Calculated properties

According to r2SCAN+U, C4 Fe3 Na1 O12 in R32 has a mean Bader basin volume (Na) of 8.4 Å³, a mean Bader basin volume (Fe) of 8.9 Å³, a mean Bader basin volume (C) of 2.9 Å³ and a mean Bader basin volume (O) of 13.3 Å³.